Calculated properties

[r2SCAN+D4] TiNbI5 (P-1): cell volume = 465.6 Å³, number of formula units Z = 2